DFT results

[GGA-PBEsol] Ru4Cu3Al3 (C2/m): volume of the unit cell (Z = 2) = 256.5 Å³
[r²SCAN+SOC] tetragonal WPd3 (I4/mmm, no. 139): volume of the unit cell (Z = 2) = 118.2 Å³
[r²SCAN+rVV10] cubic Cs2PdCl6 (Fm-3m, no. 225): unit cell volume = 1036 Å³, number of formula units Z = 4
[r²SCAN+rVV10] orthorhombic Ba4SbI5 (Immm, no. 71): cell volume V = 1918 Å³, number of formula units Z = 4
[GFN1-xTB (tight binding)] orthorhombic NbW3Se8 (Pmm2, no. 25): unit cell volume = 221.6 Å³, number of atoms in the cell = 12, volume per atom = 18.47 Å³
[r²SCAN] rhombohedral KMgZnBO3Br2 (R3, no. 146): unit cell volume (hexagonal axes) = 615.4 Å³, number of formula units Z = 3
[PET-OMAD-S (machine-learned potential)] tetragonal GaAlP2 (P-4m2, no. 115): volume of the unit cell = 81.17 Å³, number of formula units Z = 1
[r²SCAN+U] triclinic CoCr2Ti3(PO4)6 (P1, no. 1): unit cell volume = 442.8 Å³, number of atoms in the cell = 36
[r²SCAN+rVV10] zinc blende BP: cell volume (Z = 4) = 93.01 Å³
[r²SCAN] Co3Ni2Pd2Cu5 (P4/nmm): unit cell volume = 281.5 Å³, number of atoms in the cell = 24
[r²SCAN+rVV10] monoclinic ScAl4Bi4 (Pm, no. 6): unit-cell volume = 1842 Å³, number of atoms in the cell = 72
[PET-OMat-S (machine-learned potential)] tetragonal Sr2TiSnO6 (P4/mmm, no. 123): cell volume = 130.9 Å³, number of atoms in the cell = 10, volume per atom = 13.09 Å³
[rev-vdW-DF2] tetragonal In2GaBAs4 (I-4, no. 82): unit cell volume = 374.0 Å³, number of formula units Z = 2, volume per atom = 23.37 Å³
[r²SCAN] cubic RbK2AlF6 (Fm-3m, no. 225): volume of the conventional unit cell = 677.6 Å³, number of formula units Z = 4
[GGA-PBEsol] B2 AlRh (Pm-3m, no. 221): unit cell volume = 26.52 Å³, number of atoms in the cell = 2, volume per atom = 13.26 Å³
[vdW-DF3-opt1] rhombohedral Ca2SSe (R3m, no. 160): unit-cell volume (hexagonal axes) = 287.6 Å³, number of formula units Z = 3
[r²SCAN] HfZrP (Pnma): cell volume = 221.2 Å³, number of atoms in the cell = 12
[r²SCAN] hexagonal Fr2S2O6 (P63mc, no. 186): unit cell volume = 429.0 Å³, number of formula units Z = 2, volume per atom = 21.45 Å³
[SevenNet-l3i5 (machine-learned potential)] trigonal Cd5MgS3Se3 (P3m1, no. 156): volume of the unit cell = 330.5 Å³, number of atoms in the cell = 12
[r²SCANh] monoclinic Sm2Mn3Sb4S12 (C2/m, no. 12): volume of the unit cell (Z = 2) = 933.2 Å³
[WC] cubic Li6SbO5I (F-43m, no. 216): unit cell volume = 679.2 Å³, number of formula units Z = 4
[HSEsol+SOC] trigonal Ta5Mo (P-3m1, no. 164): unit-cell volume = 103.4 Å³, number of atoms in the cell = 6, volume per atom = 17.24 Å³
[r²SCAN+rVV10] triclinic BaCa2Si3O9 (P-1, no. 2): unit cell volume (Z = 2) = 393.3 Å³, volume per atom = 13.11 Å³
[r²SCAN+rVV10] Sc5SeP4 (R-3m): unit cell volume (hexagonal axes, 30 atoms) = 569.0 Å³, volume per atom = 18.97 Å³